With hybrid DFT (HSE06), we obtain for a random solid solution of Cu₂ZnGe₀.₇₅Sn₀.₂₅S₄ (I-42m) a calculated bandgap bowing coefficient b of 0.11 eV.